Formula & Space group & Case & Method & Result \\
\hline
Ti6Sn2O & P-3m1 & - & DFT (r2SCAN) & magnetic moment 0.00 μB per atom \\
monoclinic ScBrI2 & #12 & under an applied pressure of 3 GPa & DFT-LDA & lowest optical phonon at the zone centre (negative if imaginary) 44.31 cm⁻¹ \\
tetragonal La2NiO4 (lanthanum nickel oxide) & #138 & (111) surface & r2SCAN+U & surface energy 1.07 J/m² \\
orthorhombic ScAgHfS4 (scandium silver hafnium sulfide) & #74 & - & PET-OMAD-S (machine-learned potential) & lowest optical phonon at the zone centre (negative if imaginary) 53.46 cm⁻¹; mean lattice thermal conductivity at 300 K 2.341 W/(m K); mean lattice thermal conductivity at 300 K with a single isotope of each element 2.348 W/(m K) \\
triclinic C10H10FeN4O10 & #2 & - & r2SCAN+rVV10 & energy above hull 119 meV/atom; cohesive energy 5.08 eV/atom; density 1.98 g/cm³ \\
CaRh2Sn & P4/mmm & - & DFT (r2SCAN) & unscreened plasma energy of free electrons 3.14 eV; least unscreened plasma energy over polarisations 2.83 eV; lowest plasmon 11.37 eV; sunlight absorbed by an opaque piece 44 %; daylight through a 10 nm film 24 %; width of hyperbolic range 0.00 eV \\
rhombohedral CsRu2O8 (cesium ruthenium oxide) & #166 & - & hybrid DFT (HSE06) & theoretical band gap 0.00 eV \\
rhombohedral HfNb3S6 (hafnium niobium sulfide) & #148 & - & mTASK & electron effective mass 0.50 electron masses \\